According to rMS-RPBEl, a substitutional Cu impurity at the In site in wolframite-type InVO4 (substituted fraction x = 1/4) (remark: doubtful: it includes the strain energy of another functional's geometry) has a ΔE_sub of 3.64 eV.